Computed values

calcite-type vanadium borate, start: r²SCAN
functional: G0W0@r2SCAN
exchange splitting of the conduction band minimum from G0W0 on top of r2SCAN: 1.33 eV
spin splitting ΔE_VBM (G₀W₀/r²SCAN): 2.98 eV